At the r2SCAN level, Sr4Ru6O18Cl (I23, no. 197) shows a bulk modulus of 90 GPa.